{"formula": "Cm5Nb2O12", "sg": "C2/m, No. 12", "xc": "r²SCAN", "net moment [μB per formula unit]": 0.00}